Simulation summary

Calculations on NaCuSi3S7 (space group P31) with DFT-r2SCAN yield an epitaxial strain on GaAs(111) (best simple symmetry-preserving lattice match) of 2.0 %.